* La₂Au in R3̄m: PET-OMat-S (machine-learned potential) conventional cell volume (hexagonal axes, 9 atoms) 302.6 Å³